compound & symmetry & theory & compression modulus [GPa] & observed \\
\hline
rock-salt LaTe & #225 & DFT (LDA) & 66 & bulk modulus = 60.6 GPa \\